Q: What does DFT (r2SCAN) give for intermetallic Sr2Ag2Al (Fdd2)?
A: The unit cell volume (Z = 8) is 1098 Å³ and the volume per atom is 27.45 Å³.

Q: What does EAM (force field) give for intermetallic FeCo2Ni (P4/mmm)?
A: The unit cell volume (4 atoms) is 44.81 Å³.

Q: What does DFT (r2SCAN) give for BaS2 (C2/c)?
A: The cell volume V is 356.8 Å³ and the number of atoms in the cell is 12.

Task: estimate the r2SCAN+rVV10 result for PtSc2S4 (C2/c).
Answer: conventional cell volume (Z = 4) 559.7 Å³ and volume per atom 19.99 Å³